trigonal InSiS3 (space group P-31m)
functional: r2SCAN+rVV10 shifted to the HSE06 gap
calculated absorption threshold measured from the band-gap energy: 0.82 eV
direct absorption onset at α = 10 μm⁻¹: 3.03 eV
α at 589 nm (direct transitions only): 0.00 per μm
ideal PCE at 0.5 μm absorber thickness (direct transitions only): 3.6 %

monoclinic TiLa2Na3S6 (space group C2/m)
functional: r2SCAN shifted to the HSE06 gap
calculated absorption threshold measured from the band-gap energy: 0.91 eV
direct absorption onset at α = 10 μm⁻¹: 4.07 eV
α at 589 nm (direct transitions only): 0.00 per μm
ideal PCE at 0.5 μm absorber thickness (direct transitions only): 4.5 %

hexagonal Mo3Ca2O8 (space group P63mc)
functional: r2SCAN+U shifted to the HSE06 gap
calculated absorption threshold measured from the band-gap energy: 0.03 eV
direct absorption onset at α = 10 μm⁻¹: 3.94 eV
α at 589 nm (direct transitions only): 0.17 per μm
ideal PCE at 0.5 μm absorber thickness (direct transitions only): 18.8 %

CsAuPo (space group Pmma)
functional: r2SCAN+rVV10 shifted to the HSE06 gap
calculated absorption threshold measured from the band-gap energy: 0.31 eV
direct absorption onset at α = 10 μm⁻¹: 2.28 eV
ideal PCE at 0.5 μm absorber thickness (direct transitions only): 20.5 %

C40 CrSi2 (space group P6222)
functional: r2SCAN shifted to the HSE06 gap
calculated absorption threshold measured from the band-gap energy: 0.35 eV
direct absorption onset at α = 10 μm⁻¹: 1.96 eV
α at 589 nm (direct transitions only): 25 per μm
ideal PCE at 0.5 μm absorber thickness (direct transitions only): 22.1 %

CeErTe3 (space group Cmcm)
functional: r2SCAN+rVV10 shifted to the HSE06 gap
remark: 4f levels left out
calculated absorption threshold measured from the band-gap energy: 0.73 eV
direct absorption onset at α = 10 μm⁻¹: 2.24 eV
α at 589 nm (direct transitions only): 6.9 per μm
ideal PCE at 0.5 μm absorber thickness (direct transitions only): 7.6 %

tetragonal MnCoTeO6 (space group P42nm)
functional: r2SCAN+U shifted to the HSE06 gap
calculated absorption threshold measured from the band-gap energy: 0.28 eV
direct absorption onset at α = 10 μm⁻¹: 2.06 eV
α at 589 nm (direct transitions only): 13 per μm
ideal PCE at 0.5 μm absorber thickness (direct transitions only): 24.7 %

orthorhombic HfCuLiSeS2 (space group Cmcm)
functional: r2SCAN shifted to the HSE06 gap
calculated absorption threshold measured from the band-gap energy: 0.07 eV
direct absorption onset at α = 10 μm⁻¹: 2.75 eV
α at 589 nm (direct transitions only): 2.6 per μm
ideal PCE at 0.5 μm absorber thickness (direct transitions only): 26.5 %